Task: estimate the r2SCAN+rVV10, with HSE06's ε∞ result for Gd3InO6 in Ia-3.
Answer: highest Γ-point phonon frequency including LO–TO splitting 597 cm⁻¹ and total bandwidth of hyperbolic dispersion 0 cm⁻¹

Task: estimate the r2SCAN+U, with HSE06's ε∞ result for fresnoite-type VBa2Si2O8.
Answer: highest Γ-point phonon frequency including LO–TO splitting 1095 cm⁻¹